We ran hybrid DFT (HSE06) on Mg2NbO2F3 (space group Pmn21) and found that its calculated min. direct gap is 2.38 eV.